Computed values

formula, space group, case, functional, remark, result
V5Se4, I4/m, -, vdW-DF-C09, -, electronic DOS in a window of about ±0.2 eV centered on the Fermi energy 0.765 states/eV per atom
Fe5CoNi4, -, "(110) film, about 8 Å thick ({310} on the underlying tetragonal axes), with Pt for the outermost Fe", HSE06, "doubtful: the cells may be in different spin or electronic states, so their differences needn't come from the stated change", electronic DOS in a window of about ±0.2 eV centered on the Fermi energy 0.252 states/eV per atom; degree of spin polarisation around E_F -19.84 %
TaTiRu4Rh2, P4/mmm, -, GGA-PBEsol, -, electronic DOS in a window of about ±0.2 eV centered on the Fermi energy 1.051 states/eV per atom; Voigt–Reuss–Hill shear modulus 137.2 GPa; Young's modulus E in the Hill approximation 355.0 GPa; C11 500.6 GPa; C12 136.1 GPa; C13 229.8 GPa
Mn8Sn, I4/mmm, -, GGA-PBEsol, -, electronic DOS in a window of about ±0.2 eV centered on the Fermi energy 1.144 states/eV per atom; Voigt–Reuss–Hill shear modulus 113.4 GPa; Young's modulus E in the Hill approximation 295.3 GPa; C11 391.3 GPa; C12 153.3 GPa; C13 201.1 GPa